{"formula": "Y2Si", "sg": "Cmcm, no. 63", "xc": "DFT-PBEsol", "total magnetic moment [μB per formula unit]": 0.00}
{"formula": "Fe2O5P", "sg": "I41/amd, no. 141", "xc": "r2SCAN+U", "net magnetic moment [μB/formula unit]": 0.00}
{"formula": "NbFe3Ba4O12", "sg": "R-3m, no. 166", "xc": "r2SCAN+U", "total magnetic moment per formula unit [μB]": 0.00}
{"formula": "Rb2NH2Cl", "sg": "Pbcm, no. 57", "xc": "r2SCAN+rVV10", "net magnetic moment [μB/formula unit]": 0.00}
{"formula": "Sc4AsS3", "sg": "I4/mmm", "xc": "DFT-r2SCAN", "M_tot [μB per formula unit]": 0.00}
{"formula": "CuCo", "sg": "Pm-3m, no. 221", "xc": "DFT-PBEsol", "remark": "another spin order may be lower", "total spin moment per formula unit [μB]": 1.44}
{"formula": "In6Ir3Te", "sg": "Fmm2, no. 42", "xc": "DFT-r2SCAN", "magnetic moment [μB/formula unit]": 0.00}
{"formula": "VMoS4", "sg": "P-6m2", "xc": "PBE+D3(BJ)", "total magnetic moment per formula unit [μB]": 0.77}
{"formula": "Li2Sn5", "sg": "P4/mbm", "xc": "DFT-PBE", "total spin moment [μB per formula unit]": 0.00}
{"formula": "Cd2Ca2KP3", "sg": "R-3m, no. 166", "xc": "r2SCAN+rVV10", "magnetic moment per formula unit [μB]": 0.00}
{"formula": "Co4VLu", "sg": "F-43m, no. 216", "xc": "DFT-r2SCAN", "remark": "another spin order may be lower", "total magnetic moment per formula unit [μB]": 8.06}
{"formula": "NiCo4Mn", "sg": "P2/m, no. 10", "xc": "vdW-DF-cx", "remark": "another spin order may be lower", "net moment per formula unit [μB]": 10.06}